compound; space group; functional; calculated bandgap energy [eV]; measured
Ga2Zr6SO; #225; r2SCAN meta-GGA; 0.00; -
MgSn4S5; #87; HSE06 hybrid DFT; 1.17; -
Gd2ReB6; Pbam; r2SCAN meta-GGA; 0.00; -
MgWO4; P-1; r2SCAN meta-GGA; 5.14; MgWO4 (wolframite, P2/c): band gap = 4.06 eV (direct, optical absorption)